Simulation summary

Calculations on a neutral Au-on-Nb antisite (next to 14 Nb) in intermetallic Nb₅Au₂ in I4/mmm, tetragonal (35 atoms/cell) with HSE06 yield a density of states within about 0.4 eV of the Fermi energy of 0.631 states/eV per atom.

Calculations on Pb₂GeSi₇ in R3m, rhombohedral with r²SCAN yield a ΔH_f of 0.26 eV atom⁻¹.

Calculations on Li2Nb2OsIrGa2 in P-4m2 with r²SCAN yield an electric field gradient (EFG) V_zz at niobium nuclei of 0.47 ×10²¹ V/m², a η_Q(Nb) of 0.97, a Nb quadrupolar coupling magnitude of 3.60 MHz, a position of the highest-frequency peak in the niobium NQR spectrum of 0.551 MHz, an electric field gradient (EFG) V_zz at gallium nuclei of -1.36 ×10²¹ V/m² and a η_Q(Ga) of 0.99.

With r²SCAN shifted to the HSE06 gap + spin-orbit coupling, we obtain for RbTlBeBr₄ (rubidium thallium beryllium bromide) in P2₁/m, monoclinic a direct absorption onset at α = 1 μm⁻¹ of 4.79 eV, a calculated absorption edge offset above E_g of 0.15 eV, a direct absorption onset at α = 10 μm⁻¹ of 4.82 eV, an α_direct at λ = 589 nm of 0.00 per μm and an ideal solar cell efficiency for a 0.5 μm thick absorber with direct absorption only of 0.0 %.

Calculations on the (0001) face of FePtSbO₆ in P3̄1c, trigonal (terminated by half a plane of Fe, with 3 O beneath, from the bulk band edges) with r²SCAN+U yield a surface EA of 6.64 eV.

With r²SCAN, we obtain for intermetallic LaAg₂GaAl in P4/nmm, tetragonal a mean net atomic charge of La from Bader analysis of 1.55 e, a mean net atomic charge of Ag from Bader analysis of -1.22 e, a mean net atomic charge of Ga from Bader analysis of -0.08 e and a mean net atomic charge of Al from Bader analysis of 0.97 e.

With r²SCAN, we obtain for intermetallic TaMn₂Pd₉ in P4/mmm, tetragonal (remark: metallic, and in good metals electrons carry most of the heat) a Pugh's ratio B/G of 2.55, a longitudinal sound velocity of 4.82 km s⁻¹, a transverse speed of sound of 2.45 km s⁻¹, an average sound velocity of 2.75 km s⁻¹, a Debye temperature θ_D of 331 K and a κ_ph,min of 0.89 W/(m K).

With r²SCAN, we obtain for Ba₃YPtRuO₉ in C2/m, monoclinic a second-order elastic constant C44 of 22.5 GPa, a second-order elastic constant C55 of 23.7 GPa, a second-order elastic constant C66 of 60.9 GPa, a second-order elastic constant C15 of 2.4 GPa, a second-order elastic constant C25 of 3.1 GPa and a second-order elastic constant C35 of 0.8 GPa.